PtPdSn4 (No. 123) | PET-OMat-S (machine-learned potential) | elastic stiffness coefficient c11: 88.78 GPa | elastic stiffness coefficient c12: 95.27 GPa | elastic stiffness coefficient c13: 82.76 GPa | elastic stiffness coefficient c33: 93.36 GPa | elastic stiffness coefficient c44: -5.90 GPa
Sc4GeN2S (No. 187) | DFT-r2SCAN | N 2p PDOS per atom integrated over occupied states: 4.2 | normalized first moment of the occupied N 2p projected density of states about EF: -4.28 eV | S 3p PDOS per atom integrated over occupied states: 4.8 | normalized first moment of the occupied S 3p projected density of states about EF: -4.84 eV
Tl-1212 TlBa2YCu2O7, neutral vacant O site, site 1c at 0.5 0.5 0, O-rich | DFT-r2SCAN (remark: Another defect let the crystal relax to a form that is 11 meV per atom lower, so the crystal is unstable at 0 K, and these numbers are for the undistorted form) | formation energy before geometry optimization: 2.72 eV | net moment change: 0.0 Bohr magnetons
Ba3WAs4 (No. 114) | DFT-r2SCAN | enthalpy of formation: -0.94 eV per atom